Ag$_{3}$CuS$_{2}$ in I4$_{1}$/a, tetragonal by DFT-r2SCAN → energy above hull 13 meV/atom, cohesive energy 3.22 eV/atom, density 6.50 g/cm³; vs observed: Ag3CuS2 (jalpaite, I41/amd): density = 6.827 g/cm³ (X-ray density from cell)
CsRh(SeO$_{4}$)$_{2}$ in P-3, trigonal by DFT-r2SCAN → energy above hull 0.0 meV/atom, cohesive energy 3.80 eV/atom, density 4.43 g/cm³
FrMg$_{4}$P$_{3}$ in P4/mmm, tetragonal by r²SCAN+rVV10 → energy above hull 0.0 meV/atom, density 3.40 g/cm³, formation energy with spin-orbit coupling -0.800 eV/atom
Tl$_{3}$Ce$_{3}$HfS$_{8}$ in R-3m, rhombohedral by r²SCAN+rVV10 → energy above hull 46 meV/atom, cohesive energy 5.11 eV/atom, density 5.68 g/cm³, formation energy with spin-orbit coupling -1.646 eV/atom